Calculated properties

| Compound | Space group | Theory | Result |
|---|---|---|---|
| Zr3SnO | Cmcm | the bands' velocities (r²SCAN, with PBEsol's spin-orbit correction) | plasma energy ħω_p (r2SCAN) 3.08 eV |
| Ti4B2C2O | P-6m2 | r²SCAN | plasma energy ħω_p (r2SCAN) 2.87 eV; electrical resistivity of a square nanowire 8 nm wide at 300 K (r2SCAN) 41.5 uOhm cm; phonon-limited electrical resistivity at 77 K from the Ziman formula 1.11 uOhm cm; Drude mean free time of electrons at 300 K from the r2SCAN functional 23.7 fs; r2SCAN relative temperature coefficient of the electron-phonon resistivity, d(ln ρ)/dT, at 300 K 0.484 % per K; maximum-to-minimum directional resistivity ratio from the r²SCAN functional 2.24 |